formula & symmetry & method & result \\
\hline
AgAlSnSe4 & I-4 & r2SCAN+rVV10 & average frequency weighted by the Ag partial VDOS 76 cm⁻¹; average frequency weighted by the Al partial VDOS 306 cm⁻¹; average frequency weighted by the Sn partial VDOS 143 cm⁻¹; average frequency weighted by the Se partial VDOS 144 cm⁻¹ \\
Ti3O5 & C2/m & r2SCAN+U & average frequency weighted by the Ti partial VDOS 292 cm⁻¹; average frequency weighted by the O partial VDOS 424 cm⁻¹ \\
YMnInSe3 & P21/m & r2SCAN+rVV10 & average frequency weighted by the Y partial VDOS 139 cm⁻¹; average frequency weighted by the Mn partial VDOS 169 cm⁻¹; average frequency weighted by the In partial VDOS 50 cm⁻¹; average frequency weighted by the Se partial VDOS 130 cm⁻¹ \\
Na2P2S6 & P21/m & DFT-r2SCAN & average frequency weighted by the Na partial VDOS 124 cm⁻¹; average frequency weighted by the P partial VDOS 402 cm⁻¹; average frequency weighted by the S partial VDOS 233 cm⁻¹ \\
InAl2P3 & Cc & DFT-r2SCAN & average frequency weighted by the In partial VDOS 124 cm⁻¹; average frequency weighted by the Al partial VDOS 307 cm⁻¹; average frequency weighted by the P partial VDOS 301 cm⁻¹ \\